Calculated properties

ordered Ga0.75Al0.25P in P-43m, #215, silicon-for-aluminum substitution (Si_Al) / HSE06 (remark: further charges may be stable) / (+/0) charge transition level above the VBM 2.25 eV / (+/0) charge transition level below the CBM 0.04 eV
Eu2Si5N8 in Pmn2_1, #31 / r2SCAN / band gap pressure coefficient -18.3 meV/GPa / calculated bandgap volume deformation potential αV 3.08 eV / calculated volume deformation potential of the minimum direct band gap 3.02 eV / d ln M/d ln V 0.02 / bulk modulus 168 GPa